Computed values

crystal & space group & system & theory & heat of solution of Mo [eV] & heat of solution of Mo at saturation [eV] & change of volume by one atom of Mo [Å³] \\
\hline
eta-Hf3N2 & R-3m & dilute Mo solute & DFT-r2SCAN & 1.22 & 1.37 & -5.1 \\